Simulation summary

At the r2SCAN level, rhombohedral NbMn3 (space group R-3m) shows a calculated density of 7.38 g/cm^3.